Simulation summary

ZnSc3N2 in P63/mmc / Meep, on r²SCAN / wire-grid polarizer extinction ratio at 365 nm 15.6 dB / optical transmission through the wire-grid polarizer (WGP) at 365 nm 67 %
Sc4CP2 in Pbam / Meep, on r²SCAN / wire-grid polarizer extinction ratio at 365 nm 27.8 dB / optical transmission through the wire-grid polarizer (WGP) at 365 nm 66 %
TbRhSb in Pnma / Meep, on r²SCAN / wire-grid polarizer extinction ratio at 365 nm 25.7 dB / optical transmission through the wire-grid polarizer (WGP) at 365 nm 66 %
NbSe5 in Cmcm / Meep, on r²SCAN / wire-grid polarizer extinction ratio at 365 nm 21.0 dB / optical transmission through the wire-grid polarizer (WGP) at 365 nm 69 %